Computed values

crystal, space group, functional, wavelength (dip in reflectance) [nm], reflectance (dip in reflectance) [%]
Ca-Y-Cu compound CaYCu4, "Immm, no. 71", r2SCAN, 520, 51